RbCrUO6 [P21/c]
functional: r2SCAN+U shifted to the HSE06 gap
E_onset (direct absorption, α = 1/μm): 3.51 eV
calculated absorption onset relative to the band gap: 0.00 eV
E_onset (direct absorption, α = 10/μm): 4.51 eV
α_dir(589 nm): 0.00 per μm
ideal solar cell efficiency for a 0.5 μm thick absorber with direct absorption only: 1.2 %

Ca4Pt4ZnCd [#47], SL with (m, n) = (1, 1)
functional: TM
remark: doubtful: it includes the strain energy of another functional's geometry
E_f: -0.68 eV per atom

CuAl3 [#15]
functional: optB88-vdW
D(E) averaged from about 0.2 eV below to about 0.2 eV above EF: 0.343 states/eV per atom

C15H12N2OS [P-1]
functional: r2SCAN+rVV10 shifted to the HSE06 gap
long-wavelength index of refraction: 1.88
electronic dielectric constant: 3.55
n(589 nm): 1.96
birefringence Δn at long wavelengths: 0.328
birefringence Δn at 589 nm: 0.387
Abbe value: 16

P42/nmc ZrO2(100) on Fd-3m Ca2Nb2O7(110)
functional: r2SCAN+rVV10 with HSE06 band edges
hole barrier from ZrO2 into Ca2Nb2O7: -1.10 eV
electron barrier from Ca2Nb2O7 into ZrO2: 1.66 eV

Pb5O4(SO4) [P21/c], Tl on Pb's site, site 4e at 0.38 0.06 0.62
functional: r2SCAN with HSE06 band edges
E_ZPL (electron capture, initial charge 0): 2.40 eV
reorganisation energy λ for electron capture by a centre of charge 0: 0.97 eV
⟨ħω⟩ (e⁻ capture, initial q = 0): 42 meV
Huang–Rhys factor S (lower bound, electron capture, q = 0): 22.8
classical activation energy for non-radiative electron capture by a centre of charge 0: 0.53 eV
PL peak position for radiative electron capture by the 0 charge state: 1.43 eV

Th2Al7 [#55]
functional: r2SCAN meta-GGA
elastic stiffness constant C44: 58.3 GPa
elastic stiffness constant C55: 65.0 GPa
elastic stiffness constant C66: 49.8 GPa

NbCo4Al5 [#123]
functional: r2SCAN meta-GGA
remark: metallic, and in good metals electrons carry most of the heat
electronic part of the thermal conductivity at 300 K derived from the electrical resistivity via the W–F law: 69 W/m·K
bulk/shear modulus ratio: 1.50
longitudinal wave velocity: 7.25 km/s
shear wave velocity: 4.30 km/s
mean sound velocity vm: 4.77 km/s
Debye temperature θD: 613 K
κL,min: 1.6 W/m·K